Calculated properties

[r2SCAN+rVV10] trigonal AlSiAsS (No. 156), at 600 K: median phonon MFP for thermal transport = 76 nm, v_median of heat-carrying phonons = 3.3 km/s, median heat-carrier lifetime = 20 ps
[r2SCAN+rVV10] Hg4Te3S (P-4m2): orbital-resolved DOS at EF for Hg 5d (eV⁻¹ per Hg atom) = 0.001, orbital-resolved DOS at EF for Te 5s (eV⁻¹ per Te atom) = 0.00, orbital-resolved DOS at EF for Te 5p (eV⁻¹ per Te atom) = 0.011, orbital-resolved DOS at EF for S 3p (eV⁻¹ per S atom) = 0.005
[r2SCAN+rVV10] monoclinic Sc2Se3 (scandium(III) selenide) (No. 11), at 600 K: grain-interior phonon thermal conductivity parallel to a at 100 nm grain size = 1.1 W m-1 K-1, b-axis κph within one 100 nm crystallite = 2.4 W m-1 K-1, grain-interior phonon thermal conductivity parallel to c at 100 nm grain size = 1.0 W m-1 K-1
[r2SCAN meta-GGA] SnGe7C2 (I-4m2), +1% biaxial strain in the (100) plane (remark: doubtful): electronic density of states near the Fermi level (within about 0.2 eV) = 0.145 states/eV per atom
[r2SCAN meta-GGA] tetragonal TiRhPdSn (No. 119): magnetization M = 0.23 μB per atom
[r2SCAN meta-GGA] orthorhombic Y3GaS6 (No. 36): DOS effective mass md* of the conduction band = 1.8 m_e, effective DOS Nc (T = 300 K) = 6e+19 cm^-3, energy offset of the second conduction band from the first = 0.00 eV, effective mass (holes) = 0.92 m_e, mdh* = 1.8 m_e, VB effective density of states at room temperature = 6e+19 cm^-3
[WC] TlIn4I5 (R-3m), neutral I vacancy (site 3 of 3), 30-atom cell, from the pure elements (remark: doubtful: it includes the strain energy of another functional's geometry): formation energy E_f = 2.96 eV
[HSE06 hybrid DFT] β-potassium tetrafluoroargentate(II): theoretical minimum direct energy gap = 2.77 eV